Simulation summary

crystal; space group; case; theory; result
orthorhombic SbSeI (antimony selenoiodide); Pnma; evaluated at temperature T = 600 K; r²SCAN+rVV10; "third- to second-order force ratio F3/F2 in percent at classical thermal displacements 25; Γ_4ph as a percentage of Γ_total for heat-carrying phonons 20; tunnelling contribution as a percentage of thermal conductivity 19"
tetragonal Mg3TaPt4; P4/mmm; -; r²SCAN; "D(EF) with spin-orbit interaction 0.36 per eV per atom; cohesive energy with SOC 4.97 eV/atom"
tetragonal NbAuZn2; P4/mmm; -; r²SCAN; "magnitude of e²qQ/h at the Zn site 6.09 MHz; maximum zinc nuclear quadrupole resonance (NQR) frequency 1.83 MHz"
monoclinic CaTi(PO4)2; C2/m; conduction-band electrons; r²SCAN + spin-orbit coupling; "thermopower at 600 K for a doping level of 1e+18 cm⁻³ -780 μV K⁻¹; thermopower at 600 K for a doping level of 1e+19 cm⁻³ -582 μV K⁻¹; thermopower at 600 K for a doping level of 1e+20 cm⁻³ -383 μV K⁻¹; thermopower at 600 K for a doping level of 1e+21 cm⁻³ -181 μV K⁻¹"